First-principles data

r2SCAN+rVV10 predicts that Sc3GaC3 (Pmma) has a cell volume of 200.9 Å³ and a number of formula units Z of 2.

PET-MAD-S 1.6 (machine-learned potential) gives Ga4AlN5 (I-4) a cell volume (20 atoms) of 223.6 Å³ and a volume per atom of 11.18 Å³.

N12 gives tetragonal Mg4Na2KCsP4 (I4mm) a cell volume of 588.5 Å³, a number of formula units Z of 2 and a volume per atom of 24.52 Å³.

rev-vdW-DF2 gives LiAlO2 (P41212) a cell volume of 169.3 Å³ and a number of atoms in the cell of 16.

DFT (LDA) predicts that Rb2Sb2SSe3 (P1) has a cell volume of 259.9 Å³, a number of atoms in the cell of 8 and a volume per atom of 32.48 Å³.

r2SCAN+U predicts that cubic CoMgTl2F6 (Fm-3m) has a cell volume of 554.4 Å³ and a number of atoms in the cell of 40.

DFT-HSE06 gives triclinic Te8O17F15 (P1) a cell volume of 1201 Å³ and a number of formula units Z of 2.

r2SCAN+U predicts that cubic FeLiRb2F6 (Fm-3m) has a cell volume (40 atoms) of 551.6 Å³.

DFT-HSE06 predicts that Mo2O3 (R-3c) has a cell volume (hexagonal axes) of 307.0 Å³ and a number of formula units Z of 6.

DFT (LDA) predicts that tetragonal CoRuLaAs2 (I-4m2) has a cell volume (10 atoms) of 174.8 Å³.

PBE0 predicts that LuBO3 (P63/m) has a cell volume of 722.4 Å³, a number of atoms in the cell of 60 and a volume per atom of 12.04 Å³.

MS1 predicts that Ta2Pt2AlIn (P-4m2) has a cell volume of 113.5 Å³ and a number of atoms in the cell of 6.

PET-OMat-S (machine-learned potential) gives monoclinic GaZn2Ag8 (C2/m) a cell volume of 377.8 Å³, a number of atoms in the cell of 22 and a volume per atom of 17.17 Å³.

DFT-PBE gives inverse Heusler CoFe2Ge a cell volume of 186.6 Å³ and a number of formula units Z of 4.

DFT-r2SCAN gives monoclinic Cd2Pb2SeSTe2 (Pm) a cell volume of 225.3 Å³ and a number of formula units Z of 1.

DFT-r2SCAN predicts that Cd3Ga2Se6 (R3) has a cell volume (hexagonal axes, 33 atoms) of 917.4 Å³.

DFT-r2SCAN gives monoclinic SnHgSTe (P21/m) a cell volume (Z = 2) of 218.7 Å³.

optB88-vdW gives rhombohedral BiBaF6 (R-3m) a cell volume (hexagonal axes, Z = 3) of 396.7 Å³.

DFT-PBEsol predicts that Heusler Co2TiSi has a cell volume (16 atoms) of 183.3 Å³.

HSE03 gives trigonal ordered In0.5Ga0.5Sb0.75As0.25 (P3m1) a cell volume of 245.0 Å³ and a number of atoms in the cell of 8.

r2SCAN+rVV10 predicts that ScHfIrPtSb2 (R3m) has a cell volume (hexagonal axes) of 375.7 Å³ and a number of atoms in the cell of 18.

PET-OMat-S (machine-learned potential) predicts that trigonal Ni2Pt7 (P-31m) has a cell volume of 132.4 Å³, a number of formula units Z of 1 and a volume per atom of 14.71 Å³.

DFT-r2SCAN gives tetragonal Pt5MgP (P4/mmm) a cell volume (7 atoms) of 106.3 Å³.

PET-OMAD-S (machine-learned potential) gives tetragonal Cu4CsSe3 (P4/mmm) a cell volume of 161.4 Å³ and a number of atoms in the cell of 8.